First-principles data

Formula; Symmetry; Theory; Result
Ca2AgCoN2; Pmmm; r2SCAN shifted to the HSE06 gap; "n_∞ 3.19; electronic contribution to the dielectric constant 10.2; refractive index n (λ = 589 nm) 3.46; optical anisotropy Δn in the long-wavelength limit 0.187; birefringence at a wavelength of 589 nm 1.226; photon energy hν at the 1 per micron onset of direct absorption 1.24 eV"
BaIr2Zn2B; P4/mmm; DFT-r2SCAN; DOS at the Fermi level 0.33 per eV per atom
Pd2HgCu3; P4/mmm; DFT-r2SCAN; theoretical electronic band gap 0.00 eV
NiSc2SnO6; R3; r2SCAN+U; "mean Bader charge on nickel atoms 1.34 e; mean Bader charge on scandium atoms 2.11 e; mean Bader charge on tin atoms 2.51 e; mean Bader charge on oxygen atoms -1.35 e"
orthorhombic CaSO4(100)/tetragonal SnO2(110); -; r2SCAN+rVV10; "work of interfacial separation 0.564 J/m2; shortest nearest-neighbour distance across the interface 2.26 Å; interfacial dipole -0.682 eV"
CaSF; Cmce; DFT-r2SCAN; "calcium electric field gradient (V_zz) -1.09 ×10²¹ V/m²; asymmetry parameter η of the Ca EFG tensor 0.21; magnitude of C_Q(Ca) 1.07 MHz; highest Ca NQR frequency 0.229 MHz; sulfur electric field gradient (V_zz) 25.9 ×10²¹ V/m²; asymmetry parameter η of the S EFG tensor 0.02"
LiIn2NpCl6; C2/m; r2SCAN+U; "nearest-neighbour bond length d(Li–Cl) 2.55 Å; nearest-neighbour bond length d(Np–Cl) 2.73 Å; nearest-neighbour bond length d(In–Cl) 3.20 Å"
HfSc5Ru4Ga2; I4/mmm; DFT-PBEsol; B_0 134 GPa